First-principles data

| crystal | symmetry | method | result |
|---|---|---|---|
| WHfSi | #189 | PBEsol | cell volume (9 atoms) 145.3 Å³ |
| Lu2TaNbSe8 | C2 | PBEsol | cell volume 557.7 Å³; number of atoms in the cell 24 |